Calculated properties

Ge3 Pt1 Sr1 in #107 was studied in PET-MAD-S 1.6 (machine-learned potential), where its volume of the unit cell (Z = 2) equals 206.8 Å³. Ag1 In4 in #12 was studied in PBEsol, where its volume of the unit cell equals 232.6 Å³ and its number of formula units Z equals 2. Li1 O3 W1 in #221 was studied in PBE, where its volume of the unit cell equals 58.05 Å³ and its number of formula units Z equals 1. Ba1 Bi1 N3 in #221 was studied in r2SCAN, where its volume of the unit cell (5 atoms) equals 83.90 Å³. Within r2SCAN+rVV10, Y4N3 in R-3m is found to have a volume of the unit cell (hexagonal axes) of 361.4 Å³ and a number of formula units Z of 3. Hf1 Ni2 Te2 in #62 was studied in r2SCAN, where its volume of the unit cell equals 430.8 Å³ and its number of atoms in the cell equals 20. body-centered cubic Ta was studied in r2SCAN, where its volume of the unit cell equals 36.10 Å³ and its number of atoms in the cell equals 2. Within PBEsol, Au1 Hf2 V1 in #123 is found to have a volume of the unit cell of 71.81 Å³ and a number of atoms in the cell of 4.